Simulation summary

| compound | symmetry | system | functional | remark | result | experiment |
|---|---|---|---|---|---|---|
| Zr-Ta-Mo compound ZrTa$_{4}$Mo | Amm2 | biaxial ε$_{∥}$ = +3%, (010) plane | DFT-PBEsol | - | volume 18.2 A^3/atom | - |
| zirconium indium bismuth oxide Zr$_{30}$In$_{5}$Bi$_{18}$O | P$\bar{3}$1m | - | DFT (r2SCAN) | - | D$_{calc}$ 9.54 g/cm3; energy relative to the most stable decomposition products 53 meV atom⁻¹; crystal binding energy relative to isolated atoms 4.71 eV per atom; DOS at the Fermi level 0.47 per eV per atom | - |
| CsLaPdO3 | C2/m | - | r2SCAN + spin-orbit coupling | - | SOC-corrected r2SCAN band gap 0.65 eV | - |
| La$_{4}$PdPSeS | P2/m | - | MS1 | - | formation energy from the elements -1.66 eV per atom | - |
| Y4AsP2Se | P2/m | +0.75% biaxial strain in the (001) plane | DFT-PBEsol | - | min. optical phonon freq. at Γ (imag. as negative) 101.5 1/cm | - |
| LaO(NO$_{3}$) | Pcca | - | r2SCAN+rVV10 | - | Pugh's ductility index (B/G) 2.06; v$_{l}$ 4.86 km s⁻¹; transverse elastic wave velocity v$_{t}$ 2.64 km s⁻¹; mean acoustic wave velocity 2.94 km s⁻¹; Debye temperature T$_{D}$ 376 K; glass limit of κ$_{lat}$ 1.0 W m⁻¹ K⁻¹ | - |
| amorphous Ta61Nb17Bi11Ge11 oxide | - | - | r2SCAN+rVV10 | a learned potential made the glass | harmonic phonon specific heat at 100 K 0.142 J/(g K); harmonic phonon specific heat at 150 K 0.205 J/(g K); harmonic phonon specific heat at 200 K 0.253 J/(g K); harmonic phonon specific heat at 250 K 0.290 J/(g K); harmonic phonon specific heat at 300 K 0.318 J/(g K); harmonic phonon specific heat at 400 K 0.354 J/(g K) | - |
| dysprosium hafnium oxide Dy$_{2}$HfO$_{5}$ | P$\bar{1}$ | - | DFT (r2SCAN) | - | volume 13.4 A^3/atom | - |
| ZnTe (110) covered by cubic CdSe (110) | - | - | r2SCAN+rVV10 | - | ΔE$_{v}$ (film relative to the substrate) -0.84 eV | the interface of ZnTe with CdSe: valence band offset = 0.64 eV (ZnTe's edge is the higher, film) |
| SrEu2I6 | P-31m | - | r2SCAN+rVV10 | - | valence-band separation E$_{v1}$ − E$_{v2}$ within the VBM spin channel 0.00 eV; energy separation between the spin-up and spin-down valence-band maxima 2.58 eV | - |
| niobium chromium boride NbCr$_{2}$B$_{4}$ | Immm | - | DFT (r2SCAN) | - | real part of the dielectric constant at a wavelength of 633 nm 0.02; imaginary part of the dielectric constant at a wavelength of 633 nm 21 | - |
| AgN2HO6 | C2/c | - | r2SCAN+rVV10 shifted to the HSE06 gap | - | n$_{∞}$ 1.75; high-frequency dielectric constant 3.07; refractive index n (λ = 589 nm) 1.79; birefringence Δn at long wavelengths 0.323; birefringence at 589 nm 0.353; Abbe coefficient 29 | - |